Simulation summary

- GaScZnO₄ (R3m, No. 160), holes: HSE06 + spin-orbit coupling Seebeck coefficient at 600 K (doping 1e+18 per cm³) 769 μV/K, Seebeck coefficient at 600 K (doping 1e+19 per cm³) 571 μV/K, Seebeck coefficient at 600 K (doping 1e+20 per cm³) 373 μV/K, Seebeck coefficient at 600 K (doping 1e+21 per cm³) 184 μV/K
- VTa₅C₃ (P3m1, No. 156), Vac_Ta× (site 2 of 5), 36-atom cell: r2SCAN+SOC density of states within about 0.4 eV of the Fermi level 0.337 states/eV per atom
- CaZnC₂O₆ (R3̄, No. 148), Li_Ca, in the growth that favours it most: r2SCAN with HSE06 band edges (remark: further charges may be stable) formation energy with Fermi level in mid gap -0.28 eV
- OsLaSiH₂ (0001) (P6₃/mmc, No. 194): DFT-PBEsol work function 1.87 eV